DFT results

With PET-MAD-S 1.6 (machine-learned potential), we obtain for In3Al2PSb4 (R3m) a unit cell volume (hexagonal axes) of 922.1 Å³ and a number of formula units Z of 3.
Calculations on ZnIn2Se3S (Amm2, orthorhombic) with optB86b-vdW yield a cell volume V of 376.0 Å³, a number of atoms in the cell of 14 and a volume per atom of 26.86 Å³.
Calculations on Ba4Sn2SiGe9 (Cm, monoclinic) with DFT (PBEsol) yield a unit cell volume (32 atoms) of 785.1 Å³.
With r2SCAN+U+rVV10, we obtain for GeV2Br6 (C2/m) a conventional cell volume (18 atoms) of 484.0 Å³ and a volume per atom of 26.89 Å³.
With DFT (r2SCAN), we obtain for TiMoCo6 (P4/mmm, tetragonal) a unit cell volume (Z = 1) of 89.66 Å³.
Calculations on wurtzite BeTe with DFT (r2SCAN) yield a unit cell volume of 90.81 Å³ and a number of formula units Z of 2.
Calculations on MgLaAlO4 (I4mm) with DFT-LDA yield a cell volume V of 160.8 Å³, a number of atoms in the cell of 14 and a volume per atom of 11.49 Å³.
With DFT (PBEsol), we obtain for SnGe4O9 (C2, monoclinic) a volume of the unit cell (Z = 2) of 356.5 Å³.
With DFT (r2SCAN), we obtain for Sr2ZnO2Cl2 (I4/mmm, tetragonal) a unit cell volume of 252.6 Å³, a number of formula units Z of 2 and a volume per atom of 18.04 Å³.
With DFT (r2SCAN), we obtain for Sr2Ge2Bi (P4/mbm, tetragonal) a volume of the conventional unit cell of 288.8 Å³ and a number of atoms in the cell of 10.
With DFT (PBE), we obtain for HfC (P-6m2, hexagonal) a cell volume of 26.22 Å³, a number of formula units Z of 1 and a volume per atom of 13.11 Å³.
With r2SCAN+SOC, we obtain for Sc3Ir2Cd3 (P-62m, hexagonal) a unit cell volume (8 atoms) of 155.2 Å³ and a volume per atom of 19.40 Å³.
With PBE+U, we obtain for Na3CuVO4 (Cmcm, orthorhombic) a cell volume of 513.0 Å³ and a number of formula units Z of 4.
With DFT (r2SCAN), we obtain for CuAsTe (Pnma, orthorhombic) a cell volume V of 296.5 Å³ and a number of atoms in the cell of 12.
With vdW-DF2, we obtain for Au2HgSiS2Se2 (C2, monoclinic) a cell volume V of 459.4 Å³ and a number of atoms in the cell of 16.
With revPBE, we obtain for orthorhombic perovskite NaOsO3 a conventional cell volume (Z = 4) of 227.4 Å³ and a volume per atom of 11.37 Å³.
With r2SCAN+rVV10, we obtain for CrO(OH) (Pnma, orthorhombic) a unit-cell volume of 128.2 Å³ and a number of formula units Z of 4.
Calculations on Au6CdZrSe6 (R3, rhombohedral) with DFT (PBE) yield a conventional cell volume (hexagonal axes, Z = 3) of 1132 Å³.
Calculations on MgZnSe2 (P1, triclinic) with DFT (r2SCAN) yield a unit-cell volume (8 atoms) of 195.6 Å³.
Calculations on UCoGa5 (P4/mmm, tetragonal) with TM yield a cell volume of 114.7 Å³ and a number of formula units Z of 1.
With PET-OMat-S (machine-learned potential), we obtain for pyrite-type OsS2 (Pa-3, cubic) a unit-cell volume of 181.8 Å³, a number of formula units Z of 4 and a volume per atom of 15.15 Å³.
With DFT (PBEsol), we obtain for MgPdZn (P4/nmm, tetragonal) a unit-cell volume (6 atoms) of 98.16 Å³ and a volume per atom of 16.36 Å³.
With DFT (r2SCAN), we obtain for LiMn2Ni2P12 (P21/m) a unit cell volume of 477.4 Å³ and a number of formula units Z of 2.
With DFT (PBEsol), we obtain for MgLuNO (Pmma, orthorhombic) a cell volume of 107.7 Å³ and a number of atoms in the cell of 8.